Computed values

1. amorphous Sn44In29Zn17W10 oxide: r2SCAN+rVV10 (remark: a learned potential made the glass) harmonic c<sub>V</sub> at 500 K 0.433 J/g·K, harmonic c<sub>V</sub> at 600 K 0.447 J/g·K
2. glassy C<sub>0.54</sub>H<sub>0.37</sub>Si<sub>0.09</sub> (ρ = 2.378 g/cm³): r2SCAN+rVV10 (remark: a learned potential made the glass; the glass is under strong stress) harmonic c<sub>V</sub> at 100 K 0.171 J/g·K, harmonic c<sub>V</sub> at 150 K 0.337 J/g·K, harmonic c<sub>V</sub> at 200 K 0.511 J/g·K, harmonic c<sub>V</sub> at 250 K 0.686 J/g·K, harmonic c<sub>V</sub> at 300 K 0.857 J/g·K, harmonic c<sub>V</sub> at 400 K 1.17 J/g·K
3. glassy Nb<sub>0.51</sub>Ta<sub>0.17</sub>Ti<sub>0.12</sub>Te<sub>0.2</sub>O<sub>2.34</sub>: r2SCAN+rVV10 (remark: a learned potential made the glass) harmonic c<sub>V</sub> at 500 K 0.500 J/g·K, harmonic c<sub>V</sub> at 600 K 0.518 J/g·K
4. glassy Al<sub>0.5</sub>Hf<sub>0.29</sub>Sc<sub>0.21</sub>O<sub>1.645</sub>: r2SCAN+rVV10 (remark: a learned potential made the glass) harmonic c<sub>V</sub> at 100 K 0.157 J/g·K, harmonic c<sub>V</sub> at 150 K 0.257 J/g·K, harmonic c<sub>V</sub> at 200 K 0.341 J/g·K, harmonic c<sub>V</sub> at 250 K 0.408 J/g·K, harmonic c<sub>V</sub> at 300 K 0.458 J/g·K, harmonic c<sub>V</sub> at 400 K 0.525 J/g·K
5. glassy Si<sub>0.88</sub>K<sub>0.12</sub>O<sub>1.82</sub>: r2SCAN+rVV10 (remark: a learned potential made the glass; the cells have voids) harmonic c<sub>V</sub> at 100 K 0.286 J/g·K, harmonic c<sub>V</sub> at 150 K 0.429 J/g·K, harmonic c<sub>V</sub> at 200 K 0.548 J/g·K, harmonic c<sub>V</sub> at 250 K 0.648 J/g·K, harmonic c<sub>V</sub> at 300 K 0.732 J/g·K, harmonic c<sub>V</sub> at 400 K 0.861 J/g·K
6. glassy As<sub>0.5</sub>Te<sub>0.4</sub>Se<sub>0.1</sub>: r2SCAN+rVV10 (remark: a learned potential made the glass) harmonic c<sub>V</sub> at 100 K 0.195 J/g·K, harmonic c<sub>V</sub> at 150 K 0.225 J/g·K, harmonic c<sub>V</sub> at 200 K 0.238 J/g·K, harmonic c<sub>V</sub> at 250 K 0.245 J/g·K, harmonic c<sub>V</sub> at 300 K 0.249 J/g·K, harmonic c<sub>V</sub> at 400 K 0.253 J/g·K
7. non-crystalline B<sub>18</sub>Fe<sub>73</sub>Ni<sub>9</sub>: r2SCAN (remark: a learned potential made the glass) harmonic c<sub>V</sub> at 500 K 0.491 J/g·K, harmonic c<sub>V</sub> at 600 K 0.500 J/g·K
8. glassy Zr<sub>0.77</sub>Zn<sub>0.13</sub>Nb<sub>0.05</sub>Te<sub>0.05</sub>O<sub>1.895</sub>: r2SCAN+rVV10 (remark: a learned potential made the glass) harmonic c<sub>V</sub> at 500 K 0.539 J/g·K, harmonic c<sub>V</sub> at 600 K 0.556 J/g·K
9. amorphous Si68Ca20B12 oxynitride with 60% N: r2SCAN+rVV10 (remark: a learned potential made the glass) harmonic c<sub>V</sub> at 100 K 0.230 J/g·K, harmonic c<sub>V</sub> at 150 K 0.380 J/g·K, harmonic c<sub>V</sub> at 200 K 0.511 J/g·K, harmonic c<sub>V</sub> at 250 K 0.622 J/g·K, harmonic c<sub>V</sub> at 300 K 0.716 J/g·K, harmonic c<sub>V</sub> at 400 K 0.856 J/g·K
10. amorphous Hf67Zr25Zn8 oxide: r2SCAN+rVV10 (remark: a learned potential made the glass) harmonic c<sub>V</sub> at 100 K 0.131 J/g·K, harmonic c<sub>V</sub> at 150 K 0.196 J/g·K, harmonic c<sub>V</sub> at 200 K 0.246 J/g·K, harmonic c<sub>V</sub> at 250 K 0.284 J/g·K, harmonic c<sub>V</sub> at 300 K 0.311 J/g·K, harmonic c<sub>V</sub> at 400 K 0.346 J/g·K
11. amorphous Co67B28C5: r2SCAN (remark: a learned potential made the glass) harmonic c<sub>V</sub> at 100 K 0.217 J/g·K, harmonic c<sub>V</sub> at 150 K 0.322 J/g·K, harmonic c<sub>V</sub> at 200 K 0.393 J/g·K, harmonic c<sub>V</sub> at 250 K 0.440 J/g·K, harmonic c<sub>V</sub> at 300 K 0.473 J/g·K, harmonic c<sub>V</sub> at 400 K 0.513 J/g·K
12. non-crystalline Co<sub>14</sub>Fe<sub>66</sub>P<sub>10</sub>W<sub>10</sub>: r2SCAN (remark: a learned potential made the glass; some cells are partly ordered) harmonic c<sub>V</sub> at 500 K 0.363 J/g·K, harmonic c<sub>V</sub> at 600 K 0.366 J/g·K
13. amorphous Si51Sr30Al19 oxynitride with 19% N: r2SCAN+rVV10 (remark: a learned potential made the glass) harmonic c<sub>V</sub> at 500 K 0.739 J/g·K, harmonic c<sub>V</sub> at 600 K 0.779 J/g·K
14. amorphous Si47N43O10 at 2.589 g/cm³: r2SCAN+rVV10 (remark: a learned potential made the glass) harmonic c<sub>V</sub> at 500 K 0.955 J/g·K, harmonic c<sub>V</sub> at 600 K 1.02 J/g·K
15. glassy Ga<sub>24</sub>Sb<sub>9</sub>Se<sub>67</sub>: r2SCAN+rVV10 (remark: a learned potential made the glass) harmonic c<sub>V</sub> at 100 K 0.217 J/g·K, harmonic c<sub>V</sub> at 150 K 0.258 J/g·K, harmonic c<sub>V</sub> at 200 K 0.278 J/g·K, harmonic c<sub>V</sub> at 250 K 0.289 J/g·K, harmonic c<sub>V</sub> at 300 K 0.295 J/g·K, harmonic c<sub>V</sub> at 400 K 0.301 J/g·K
16. glassy Al<sub>0.9</sub>Mg<sub>0.1</sub>O<sub>x</sub>N<sub>y</sub> (N/(N+O) = 0.5): r2SCAN+rVV10 (remark: a learned potential made the glass) harmonic c<sub>V</sub> at 100 K 0.209 J/g·K, harmonic c<sub>V</sub> at 150 K 0.385 J/g·K, harmonic c<sub>V</sub> at 200 K 0.544 J/g·K, harmonic c<sub>V</sub> at 250 K 0.676 J/g·K, harmonic c<sub>V</sub> at 300 K 0.781 J/g·K, harmonic c<sub>V</sub> at 400 K 0.926 J/g·K